DFT results

NaRuBi2O6 (No. 14), (001) face, 4.0 Å thick film by HISS (remark: not the ground state) -> maximum spin magnetic moment on a single atom 1.820 μB